Simulation summary

formula & symmetry & functional & result \\
\hline
orthorhombic Sn2InPd3 & Cmcm, #63 & DFT (PBEsol) & unit cell volume (Z = 4) 474.1 Å³ \\
Mg4Zn3CdTe8 & R3m & PBE+D4 & unit cell volume (hexagonal axes) 1526 Å³; number of atoms in the cell 48 \\